Calculated properties

triclinic Mg2 S1 Se4 Te1 Zn4 (P1, #1) was studied in hybrid DFT (HSE06), where its formation energy from the elements equals -1.01 eV/atom.
Sc2HfVO (P4/mmm) was studied in DFT (r2SCAN) (remark: not the ground state), where its formation energy from the elements equals -1.15 eV/atom.
monoclinic Ag1 Hg2 In1 S1 Se3 (Cm, #8) was studied in SCAN (remark: doubtful: it includes the strain energy of another functional's geometry), where its formation energy from the elements equals -0.34 eV/atom.
tetragonal Al1 In2 Mg1 Sr1 (I-4m2, #119) was studied in hybrid DFT (HSE06) (remark: doubtful: it includes the strain energy of another functional's geometry), where its formation energy from the elements equals -0.32 eV/atom.